Computed values

According to r²SCAN+U, Li3Fe2As3O12 (#14) has a number of electrons in occupied 2p states per O atom of 5.1 and an oxygen 2p band centre (filled states only, valence band top at zero) of -2.35 eV.

According to r2SCAN meta-GGA, La2Pd4InAs3 (P-4m2) has a number of electrons in occupied 5d states per La atom of 2.1, a La 5d-band center vs. EF (occupied states) of -2.54 eV, a number of electrons in occupied 4f states per La atom of 0.2, a La 4f-band center vs. EF (occupied states) of -1.95 eV, a number of electrons in occupied 4d states per Pd atom of 9.3 and a Pd 4d-band center vs. EF (occupied states) of -3.33 eV.

At the r2SCAN meta-GGA level, GaZn4Ag (#12) shows a number of electrons in occupied 4d states per Ag atom of 9.8, an Ag 4d-band center vs. EF (occupied states) of -5.54 eV, a number of electrons in occupied 3d states per Zn atom of 10, a Zn 3d-band center vs. EF (occupied states) of -7.85 eV, a number of electrons in occupied 4s states per Ga atom of 1.6 and a Ga 4s-band center vs. EF (occupied states) of -6.75 eV.

According to r2SCAN meta-GGA, In4ZnBa5 (#123) has a number of electrons in occupied 5p states per In atom of 2.6 and an In 5p-band center vs. EF (occupied states) of -0.97 eV.

According to r2SCAN meta-GGA, ZrHfSi2 (#31) has a number of electrons in occupied 5d states per Hf atom of 3.3, a Hf 5d-band center vs. EF (occupied states) of -2.68 eV, a number of electrons in occupied 4d states per Zr atom of 3.3, a Zr 4d-band center vs. EF (occupied states) of -2.45 eV, a number of electrons in occupied 3p states per Si atom of 2.9 and a Si 3p-band center vs. EF (occupied states) of -3.95 eV.

At the r2SCAN meta-GGA level, PdIr4Ti5 (#123) shows a number of electrons in occupied 3d states per Ti atom of 2.8, a Ti 3d-band center vs. EF (occupied states) of -2.64 eV, a number of electrons in occupied 5d states per Ir atom of 8.0, an Ir 5d-band center vs. EF (occupied states) of -3.66 eV, a number of electrons in occupied 4d states per Pd atom of 9.3 and a Pd 4d-band center vs. EF (occupied states) of -3.80 eV.

According to r2SCAN meta-GGA, InPdMgSc (#216) has a number of electrons in occupied 5p states per In atom of 3.0 and an In 5p-band center vs. EF (occupied states) of -2.50 eV.

According to r2SCAN meta-GGA, ScBiSr2O6 (#14) has a number of electrons in occupied 2p states per O atom of 5.1 and an oxygen 2p band centre (filled states only, valence band top at zero) of -1.39 eV.

At the r²SCAN+rVV10 level, Y6Ge2PTe3 (#12) shows a number of electrons in occupied 4d states per Y atom of 2.0, a number of electrons in occupied 4s states per Ge atom of 1.4, a Ge 4s-band center vs. EF (occupied states) of -8.23 eV, a number of electrons in occupied 4p states per Ge atom of 3.3, a Ge 4p-band center vs. EF (occupied states) of -1.77 eV and a number of electrons in occupied 3p states per P atom of 4.0.

At the r2SCAN meta-GGA level, Nb4CoGe (P4/mcc) shows a number of electrons in occupied 4d states per Nb atom of 4.2, a Nb 4d-band center vs. EF (occupied states) of -2.08 eV, a number of electrons in occupied 3d states per Co atom of 7.8, a Co 3d-band center vs. EF (occupied states) of -2.22 eV, a number of electrons in occupied 4s states per Ge atom of 1.2 and a Ge 4s-band center vs. EF (occupied states) of -9.52 eV.

According to r²SCAN+rVV10, U2LiK3Se6 (#12) has a number of electrons in occupied 3p states per K atom of 6.0, a K 3p-band center vs. EF (occupied states) of -14.36 eV, a number of electrons in occupied 6d states per U atom of 2.4, a number of electrons in occupied 5f states per U atom of 2.9, a U 5f-band center vs. EF (occupied states) of -1.06 eV and a number of electrons in occupied 4p states per Se atom of 4.7.

At the r2SCAN meta-GGA level, Ir12Zr4B15 (#2) shows a number of electrons in occupied 4d states per Zr atom of 3.0, a Zr 4d-band center vs. EF (occupied states) of -4.31 eV, a number of electrons in occupied 5d states per Ir atom of 7.8, an Ir 5d-band center vs. EF (occupied states) of -4.38 eV, a number of electrons in occupied 2p states per B atom of 2.5 and a B 2p-band center vs. EF (occupied states) of -5.47 eV.